Within DD-r2SCANH with spin-orbit coupling, AgZn2AlSe4 in I-42m, #121 is found to have a calculated band gap of 2.5 eV.
Ba3Sc2Cr2Si2O5 in I4/mmm was studied in SCAN, where its calculated band gap equals 0.0 eV.
Within HSE06, RbAlBr4 in Pnma, #62 is found to have a calculated band gap of 5.5 eV.
YSF in Pnma (-2% biaxial strain in the (001) plane) was studied in HSE06, where its calculated band gap equals 4.1 eV.
Within HSE06, Bi2TiO5 in Cmc21 is found to have a calculated band gap of 3.9 eV.
CaNi2SiP in P4/nmm, #129 was studied in r²SCAN, where its calculated band gap equals 0.0 eV.
C7H6As2 in P21, #4 (lattice fixed to that of C7H6P2) was studied in GW (G₀W₀@PBEsol), where its calculated band gap equals 3.4 eV.
Ba3FeBi2O9 in P-3m1, #164 (at p = 1.5 GPa) was studied in HSE06, where its calculated band gap equals 0.0 eV.